Calculated properties

We ran HSE06 on an Al-on-Zn substitution in cubic ZnSe and found that its net spin moment (charge +1) is 0 μB. We ran HSE06 on CsTl2ZnCl5 (space group I4/mcm) and found that its calculated band gap is 4.4 eV.